Simulation summary

Within DFT-r2SCAN, the (01-12) face of Mg2CoCr3S8 (space group R-3m) (terminated by half a plane of Cr over 2 S, from the bulk band edges) is found to have a VBM depth below vacuum of 6.54 eV.
The (110) surface of Ga7AlO12 (space group P-1) (ending in Ga3AlO8 over 4 Ga, from the bulk band edges) was studied in DFT-r2SCAN, where its VBM depth below vacuum equals 7.18 eV.
The (100) face of RaAg2SiSe4 (space group I222) (10.3-Å-thick slab) was studied in DFT-HSE06 (remark: doubtful: the cells may differ in a second way, such as a distortion that only some of them made, so their differences needn't come from the stated change), where its VBM depth below vacuum equals 5.29 eV.
The (001) face of Ba2ZnSi2O7 (space group C2/c) (terminated by O over Ba and SiO, from the bulk band edges) was studied in DFT-HSE06, where its VBM depth below vacuum equals 7.10 eV.
Within r2SCAN+U, the (11-20) face of TiNb3O6 (space group R-3) (terminated by O over O (out of NbO2), NbO (out of NbO2) and NbO, from the bulk band edges) is found to have a VBM depth below vacuum of 5.25 eV.
The (111) face of Ag2CuVTe4 (space group P-42m) (terminated by V over Te, from the bulk band edges) was studied in r2SCAN+rVV10, where its VBM depth below vacuum equals 4.64 eV.
The (10-10) face of Ca3SeS2 (space group P-3m1) (terminated by Ca (out of CaS) over S (out of CaS) and CaSe, from the bulk band edges) was studied in DFT-HSE06, where its VBM depth below vacuum equals 3.32 eV.
Within DFT-r2SCAN, the (100) face of BaZn(CN2)2 (space group Pbca) (terminated by Zn over N, from the bulk band edges) is found to have a VBM depth below vacuum of 5.13 eV.